First-principles data

## Sc₃CoAg₂ (Cmmm, #65), neutral Sc-site vacancy (14-fold site), 36-atom cell, from the pure elements
DFT (LDA) results
remark: doubtful: it includes the strain energy of another functional's geometry
defect formation energy: 2.07 eV

## ordered ZrTa₀.₅Nb₀.₅Te₄ (P3̄m1, #164), neutral Te-site vacancy (site 3 of 4), 36-atom cell, from the pure elements
rVV10 results
remark: doubtful: a reported test of magnetic order or of stability may not show what is said of it
defect formation energy: 2.38 eV

## Cu₂BeSiS₄ (I4̄2m, #121), neutral S-site vacancy, S-rich
DFT-r2SCAN results
defect formation energy: 2.85 eV

## CePd₂Ge₂ (I4/mmm, #139), neutral Ge-site vacancy, 25-atom cell, from the pure elements
DFT-PBEsol results
defect formation energy: 2.25 eV